Compound  Space group  Method  Result
Ag  Fm-3m  DFT-r2SCAN  cell volume 69.22 Å³; number of atoms in the cell 4; volume per atom 17.31 Å³
SnZrPtSe₆  P312  rev-vdW-DF2  unit cell volume (Z = 1) 228.5 Å³; volume per atom 25.39 Å³